Simulation summary

## SrRhSn2 [Cmcm]
r2SCAN results
first-neighbor distance r(Rh–Sn): 2.57 Å
first-neighbor distance r(Sr–Sn): 3.51 Å

## Cs2ScGaSe4 [Fddd]
r²SCAN+rVV10 results
first-neighbor distance r(Ga–Se): 2.43 Å
first-neighbor distance r(Sc–Se): 2.54 Å
first-neighbor distance r(Cs–Se): 3.71 Å

## UNCl [P4/nmm]
r2SCAN results
first-neighbor distance r(U–N): 2.29 Å
first-neighbor distance r(U–Cl): 3.15 Å

## Rb2CoRh2S4 [Fmmm]
r2SCAN results
first-neighbor distance r(Co–S): 2.21 Å
first-neighbor distance r(Rh–S): 2.33 Å
first-neighbor distance r(Rb–S): 3.46 Å

## Rb2PuHCl6 [P-1]
r²SCAN+U results
first-neighbor distance r(H–Cl): 1.56 Å
first-neighbor distance r(Pu–Cl): 2.68 Å
first-neighbor distance r(Rb–Cl): 3.24 Å

## Pd12Ag5Au [C2/m]
r2SCAN results
shortest Ag–Ag bond length: 2.77 Å
shortest Pd–Pd bond length: 2.77 Å
first-neighbor distance r(Pd–Au): 2.79 Å

## MgTa5Ir6 [Immm]
r2SCAN results
first-neighbor distance r(Mg–Ir): 2.64 Å
first-neighbor distance r(Ta–Ir): 2.68 Å
shortest Ta–Ta bond length: 2.75 Å

## MgAl2Cl8 [C2/c]
r²SCAN+rVV10 results
first-neighbor distance r(Al–Cl): 2.09 Å
first-neighbor distance r(Mg–Cl): 2.50 Å

## Cs4TcSiS6 [P1]
r²SCAN+rVV10 results
first-neighbor distance r(Si–S): 2.08 Å
first-neighbor distance r(Tc–S): 2.18 Å
first-neighbor distance r(Cs–S): 3.40 Å

## TlFeCr2O8 [C2/m]
r²SCAN+U results
first-neighbor distance r(Cr–O): 1.60 Å
first-neighbor distance r(Fe–O): 1.98 Å
first-neighbor distance r(Tl–O): 2.85 Å

## Ra2AmMoO6 [Fmmm]
r²SCAN+U results
first-neighbor distance r(Mo–O): 1.93 Å
first-neighbor distance r(Am–O): 2.25 Å
first-neighbor distance r(Ra–O): 3.03 Å

## La2Pd6Au [P-3m1]
r2SCAN results
first-neighbor distance r(Pd–Au): 2.68 Å
first-neighbor distance r(La–Pd): 2.99 Å

## ZrBi [P2_13]
r2SCAN results
first-neighbor distance r(Zr–Bi): 3.01 Å

## Ca2HfZrN4 [P2/m]
r2SCAN results
first-neighbor distance r(Hf–N): 2.24 Å
first-neighbor distance r(Zr–N): 2.25 Å
first-neighbor distance r(Ca–N): 2.48 Å

## TaVMoIr [F-43m]
r2SCAN results
first-neighbor distance r(Ta–Ir): 2.70 Å
first-neighbor distance r(Ta–Mo): 2.70 Å
first-neighbor distance r(V–Mo): 2.70 Å

## CePd3In2 [Pnma]
r2SCAN results
first-neighbor distance r(Pd–In): 2.73 Å
first-neighbor distance r(Ce–Pd): 2.90 Å

## Ta3Al2Si4 [C2]
r2SCAN results
first-neighbor distance r(Al–Si): 2.60 Å
first-neighbor distance r(Ta–Si): 2.61 Å

## Ta2CoNi6 [C2/m]
r2SCAN results
shortest Ni–Ni bond length: 2.48 Å
first-neighbor distance r(Ta–Co): 2.49 Å
first-neighbor distance r(Ta–Ni): 2.51 Å

## Pb3Te2At2 [C2/m]
r²SCAN+rVV10 results
first-neighbor distance r(Pb–Te): 3.09 Å
first-neighbor distance r(Pb–At): 3.30 Å

## YAlC [Cmcm]
r²SCAN+rVV10 results
first-neighbor distance r(Al–C): 2.06 Å
first-neighbor distance r(Y–C): 2.46 Å

## KNaPuCl6 [P-31c]
r²SCAN+rVV10 results
first-neighbor distance r(Pu–Cl): 2.60 Å
first-neighbor distance r(Na–Cl): 2.77 Å
first-neighbor distance r(K–Cl): 3.09 Å

## Sr2ZnIn2 [Amm2]
r2SCAN results
first-neighbor distance r(Zn–In): 2.77 Å
first-neighbor distance r(Sr–In): 3.37 Å
first-neighbor distance r(Sr–Zn): 3.39 Å

## ScCu2Al2 [I4/mmm]
r2SCAN results
first-neighbor distance r(Cu–Al): 2.32 Å
first-neighbor distance r(Sc–Al): 3.03 Å

## CsAt2 [I4/mmm]
r²SCAN+rVV10 results
shortest At–At bond length: 3.07 Å
first-neighbor distance r(Cs–At): 3.90 Å